Computed values

- MgCd₃Se₂Te₂ (space group Cmm2): PBEsol transverse speed of sound in a polycrystal 1.639 km/s, elastic Debye temperature 175.5 K
- Na₂SeS (space group P6₃mc): PET-OMat-S (machine-learned potential) transverse speed of sound in a polycrystal 2.150 km/s, elastic Debye temperature 246.0 K
- Na₂Al₂PoTe₃ (space group Fmm2): PET-MAD-S 1.6 (machine-learned potential) transverse speed of sound in a polycrystal 1.327 km/s, elastic Debye temperature 142.9 K
- neptunium nitride (space group P6₃mc): PBEsol transverse speed of sound in a polycrystal 1.309 km/s, elastic Debye temperature 170.4 K
- YBi3Se4F4 (space group P3m1): HSE06+D3(BJ) transverse speed of sound in a polycrystal 1.751 km/s, elastic Debye temperature 212.1 K
- Cu₇Ag (space group P-6m2): EAM (force field) transverse speed of sound in a polycrystal 2.108 km/s, elastic Debye temperature 303.8 K
- KRb₃Br₃ClF₄ (space group Amm2): SevenNet-l3i5 (machine-learned potential) transverse speed of sound in a polycrystal 1.392 km/s, elastic Debye temperature 153.6 K
- Hf3Ni2IrCu3Al3 (space group Imm2): MACE-MPA-0 (machine-learned potential) transverse speed of sound in a polycrystal 2.046 km/s, elastic Debye temperature 279.9 K